DFT results

formula & symmetry & method & remark & result \\
\hline
tetragonal CsReF8 & P4/nmm, #129 & r2SCAN & - & unit cell volume 316.4 Å³; number of atoms in the cell 20; volume per atom 15.82 Å³ \\
rhombohedral ZnCrF6 & R-3, #148 & PBEsol & - & volume of the unit cell (hexagonal axes, Z = 3) 291.7 Å³ \\
rhombohedral Ba4N2BrI & R-3m, #166 & PET-MAD-S 1.6 (machine-learned potential) & - & unit-cell volume (hexagonal axes) 732.9 Å³; number of atoms in the cell 24 \\
tetragonal TiNbCu3Al3 & P4mm, #99 & r2SCAN+rVV10+SOC & - & volume of the conventional unit cell (Z = 1) 115.2 Å³; volume per atom 14.40 Å³ \\
tetragonal RbLiCuBr4 & I-4m2, #119 & PET-OMat-S (machine-learned potential) & - & unit cell volume (Z = 2) 510.9 Å³ \\
tetragonal Ca2MgNAs & P4/mmm, #123 & HSE06 & - & volume of the conventional unit cell 95.90 Å³; number of formula units Z 1 \\
orthorhombic FePd3B2 & Fmm2, #42 & PBE & not the ground state & unit cell volume (Z = 4) 273.5 Å³; volume per atom 11.40 Å³ \\
TiW & P4/mmm & PET-OMat-S (machine-learned potential) & - & unit-cell volume (Z = 1) 33.14 Å³ \\